{"compound": "cubic Cs2O3Pb2", "space_group": "I213", "method": "r2SCAN+rVV10", "magnetic moment [μB per formula unit]": 0.00}
{"compound": "ScBe3AlC3", "space_group": "R3m", "method": "DFT-r2SCAN", "net moment [μB/formula unit]": 0.00}